DFT results

Compound, Space group, Functional, Result
WVO4, C2/m, r2SCAN+U, cell volume (Z = 4) 303.6 Å³
Ba2Cs2PAs, P4mm, MACE-MPA-0 (machine-learned potential), cell volume 265.2 Å³; number of formula units Z 1; volume per atom 44.20 Å³
VPbO3Cl, Pnma, r2SCAN+D4, cell volume (Z = 4) 382.8 Å³
germanium (Ge), -, DFT-PBE, cell volume (8 atoms) 192.0 Å³
ZnCd5STe5, Pmm2, Stillinger-Weber (force field), cell volume 376.4 Å³; number of atoms in the cell 12
Th3Cu4Ba2S10, Fmm2, DFT (r2SCAN), cell volume (76 atoms) 1655 Å³
barium pernitride (BaN2), C2/c, DFT (r2SCAN), cell volume (12 atoms) 223.0 Å³
Rh2FeTe4, C2/m, r2SCAN+rVV10, cell volume 329.8 Å³; number of atoms in the cell 14
Ni3Co, P6_3/mmc, PET-OMat-S (machine-learned potential), cell volume (Z = 2) 86.52 Å³
Sn4AgCu3Sr2, P-4m2, DFT (r2SCAN), cell volume 228.7 Å³; number of atoms in the cell 10
yttrium orthoaluminate (YAlO3), R-3c, DFT-PBE, cell volume (hexagonal axes) 310.5 Å³; number of atoms in the cell 30; volume per atom 10.35 Å³
InGaAl4Sb4As2, Cm, DFT (r2SCAN), cell volume 673.4 Å³; number of formula units Z 2